Simulation summary

[r²SCAN+U] trigonal MnAmSbO6 (P-31c, no. 163): magnitude of the Mn spin magnetic moment with spin-orbit coupling = 2.77 μ_B, magnitude of the Am spin magnetic moment with spin-orbit coupling = 5.21 μ_B, total spin magnetization with SOC = 8.84 μB per formula unit
[r2SCAN] tetragonal Co2Pt (I4/mmm, no. 139): magnitude of the Co spin magnetic moment with spin-orbit coupling = 2.05 μ_B, magnitude of the Pt spin magnetic moment with spin-orbit coupling = 0.32 μ_B, total spin magnetization with SOC = 4.17 μB per formula unit